{"compound": "orthorhombic SbInO3", "space_group": "Pnma", "method": "MACE-MPA-0 (machine-learned potential)", "volume of the unit cell [Å³]": 279.1, "number of atoms in the cell": 20}
{"compound": "CdIn", "space_group": "Cmmm", "method": "PET-OMAD-S (machine-learned potential)", "unit cell volume (Z = 6) [Å³]": 280.2}
{"compound": "tetragonal ZrV2Ru3", "space_group": "P4/mmm", "method": "r²SCAN", "unit cell volume (Z = 1) [Å³]": 88.76}
{"compound": "monoclinic Sn3O4", "space_group": "P21/c", "method": "optB86b-vdW", "unit-cell volume (Z = 2) [Å³]": 231.7, "volume per atom [Å³]": 16.55}
{"compound": "fluorite-type PtSn2", "space_group": "Fm-3m", "method": "PBEsol", "conventional cell volume [Å³]": 269.9, "number of formula units Z": 4, "volume per atom [Å³]": 22.49}
{"compound": "Zr2Al4C5", "space_group": "R-3m", "method": "r²SCAN", "unit cell volume (hexagonal axes, 33 atoms) [Å³]": 397.0, "volume per atom [Å³]": 12.03}
{"compound": "orthorhombic Ba2BiTaO6", "space_group": "Pmm2", "method": "MS2", "volume of the conventional unit cell [Å³]": 175.6, "number of atoms in the cell": 10, "volume per atom [Å³]": 17.56}
{"compound": "tetragonal CuZn2BS4", "space_group": "I-42m", "method": "r²SCAN", "unit cell volume (16 atoms) [Å³]": 267.5, "volume per atom [Å³]": 16.72}
{"compound": "CoSi2", "space_group": "Pnnm", "method": "GFN1-xTB (tight binding)", "cell volume V (Z = 2) [Å³]": 86.19}
{"compound": "trigonal Sc2UO6", "space_group": "P-31m", "method": "r²SCAN", "conventional cell volume [Å³]": 112.4, "number of formula units Z": 1}
{"compound": "orthorhombic Cs2AuBi", "space_group": "Cmcm", "method": "r2SCAN+D3(BJ)", "cell volume (16 atoms) [Å³]": 687.0}
{"compound": "BaScAuTe3", "space_group": "Cmcm", "method": "MACE-MPA-0 (machine-learned potential)", "volume of the unit cell [Å³]": 735.5, "number of formula units Z": 4}
{"compound": "tetragonal AuInTe2", "space_group": "P-42m", "method": "r2SCAN+rVV10", "unit cell volume [Å³]": 530.6, "number of atoms in the cell": 16}
{"compound": "trigonal PbSi2CGe2", "space_group": "P3m1", "method": "PET-OMat-S (machine-learned potential)", "volume of the conventional unit cell (Z = 1) [Å³]": 114.6}
{"compound": "fcc Co", "method": "WC", "cell volume V [Å³]": 41.98, "number of atoms in the cell": 4, "volume per atom [Å³]": 10.50}
{"compound": "K2FeIO6", "space_group": "R3", "method": "r²SCAN", "unit cell volume (hexagonal axes) [Å³]": 443.1, "number of formula units Z": 3}
{"compound": "monoclinic Co3NiF4Br4", "space_group": "Cm", "method": "r2SCAN+rVV10", "volume of the unit cell (Z = 2) [Å³]": 442.2}
{"compound": "cubic Na3ScO3", "space_group": "Pm-3m", "method": "r²SCAN", "unit-cell volume [Å³]": 88.74, "number of atoms in the cell": 7}
{"compound": "tetragonal YPd2Ge2", "space_group": "I4/mmm", "method": "WC", "volume of the unit cell (Z = 2) [Å³]": 179.3}
{"compound": "tetragonal SrPd2PtAs", "space_group": "P4/nmm", "method": "r²SCAN", "unit cell volume [Å³]": 195.8, "number of formula units Z": 2}
{"compound": "monoclinic RbAgHfTe3", "space_group": "P21/m", "method": "PBE", "conventional cell volume [Å³]": 402.6, "number of formula units Z": 2, "volume per atom [Å³]": 33.55}
{"compound": "orthorhombic Ta2MoGe2Si4", "space_group": "C222", "method": "PET-OMat-S (machine-learned potential)", "unit-cell volume (18 atoms) [Å³]": 268.3}
{"compound": "trigonal MnZn2As2", "space_group": "P-3m1", "method": "r²SCAN", "cell volume (5 atoms) [Å³]": 93.05}
{"compound": "orthorhombic SrMgS2", "space_group": "Pmmn", "method": "LDA", "unit-cell volume (8 atoms) [Å³]": 177.7}
{"compound": "ScAuSnS2Se", "space_group": "Cmcm", "method": "HSE06", "volume of the unit cell [Å³]": 566.5, "number of atoms in the cell": 24, "volume per atom [Å³]": 23.60}
{"compound": "monoclinic Cu2Ni2TeO6", "space_group": "C2/m", "method": "PBEsol", "volume of the unit cell [Å³]": 242.1, "number of atoms in the cell": 22}
{"compound": "trigonal CoCuSbP", "space_group": "P3m1", "method": "LDA", "unit cell volume (Z = 1) [Å³]": 60.31, "volume per atom [Å³]": 15.08}
{"compound": "tetragonal Sn3Ge2Pb", "space_group": "I-4m2", "method": "HISS", "conventional cell volume (12 atoms) [Å³]": 371.6, "volume per atom [Å³]": 30.97}
{"compound": "wurtzite AlN", "space_group": "P63mc", "method": "PBE+D3", "unit cell volume [Å³]": 41.85, "number of atoms in the cell": 4}
{"compound": "orthorhombic Ag2MgSnS4", "space_group": "Ama2", "method": "SevenNet-l3i5 (machine-learned potential)", "volume of the unit cell (32 atoms) [Å³]": 788.2, "volume per atom [Å³]": 24.63}
{"compound": "monoclinic Ga2Al3P5", "space_group": "C2", "method": "LDA", "volume of the unit cell (20 atoms) [Å³]": 397.9, "volume per atom [Å³]": 19.89}
{"compound": "Mg2NbN3", "space_group": "C2/c", "method": "r²SCAN", "unit cell volume (Z = 4) [Å³]": 294.2, "volume per atom [Å³]": 12.26}